RhV11 (Immm, orthorhombic); r2SCAN; unscreened free-carrier plasma energy ħω_p: 5.60 eV; minimum Drude plasma frequency over polarization directions: 5.02 eV; lowest bulk plasmon energy: 10.48 eV; plasmonic figure of merit −ε′/ε″ at 633 nm: 0.10; solar absorptance at zero transmittance: 35 %; luminous transmittance of a 10 nm thick film: 17 %
KCu4MgV3O13 (P21/m); r2SCAN+U; net magnetization: 0.00 μB per atom
Sn4InCa (Cmmm, orthorhombic); r2SCAN; theoretical Eg (with SOC): 0.00 eV
Bi2S2Se (R-3m, rhombohedral); PET-OMAD-S+D3(BJ) (machine-learned potential); E_f: -0.45 eV/atom